{"formula": "La6NiIn2", "sg": "P-62m, hexagonal", "xc": "r²SCAN", "plasma frequency ω_p [eV]": 1.97, "Fermi-surface rms average of v_F [×10⁵ m/s]": 2.50, "product of resistivity and mean free path [×10⁻¹⁶ Ω m²]": 34.7, "lowest Drude plasma frequency [eV]": 1.25, "maximum plasma energy ħω_p [eV]": 2.92, "ρλ along the most favorable axis [×10⁻¹⁶ Ω m²]": 17.5}